First-principles data

CdSiSb2 (I-42d) by strained cells' stresses (r²SCAN+rVV10) -> longitudinal elastic stiffness given to AMSET 88 GPa
LuAuSi (lutetium gold silicide) (F-43m), temperature: 300, bands: hse06, carriers: holes, doping: 19 by strained cells' stresses (r²SCAN) -> longitudinal elastic stiffness given to AMSET 164 GPa
Ga2SiTe (I-42d), temperature: 600, bands: hse06, carriers: holes, doping: 19 by strained cells' stresses (r²SCAN+rVV10) -> longitudinal elastic stiffness given to AMSET 107 GPa
AuBi8Hf4Rh9Sn2Zr6 (P-4), temperature: 900, bands: hse06, carriers: electrons, doping: 19 by strained cells' stresses (r²SCAN) -> longitudinal elastic stiffness given to AMSET 209 GPa
GeSe2 (Fdd2) by strained cells' stresses (r²SCAN) -> longitudinal elastic stiffness given to AMSET 27 GPa
SnSb2Te4 (R-3m) by strained cells' stresses (r²SCAN+rVV10) -> longitudinal elastic stiffness given to AMSET 63 GPa
Cs4TiSiAs4 (I222), temperature: 900, bands: hse06, carriers: holes, doping: 19 by strained cells' stresses (r²SCAN) -> longitudinal elastic stiffness given to AMSET 27 GPa